[PET-OMat-S (machine-learned potential)] NiAs-type IrSn (P63/mmc): unit cell volume = 79.67 Å³, number of atoms in the cell = 4, volume per atom = 19.92 Å³
[DFT-r2SCAN] RuPtGeSi (P21): unit cell volume = 112.6 Å³, number of atoms in the cell = 8
[r2SCAN+rVV10] K2PbBr6 (P21/c): unit cell volume = 591.3 Å³, number of atoms in the cell = 18
[PET-OMAD-S (machine-learned potential)] Ag3In2BiO6 (C2/m): unit cell volume = 376.7 Å³, number of formula units Z = 2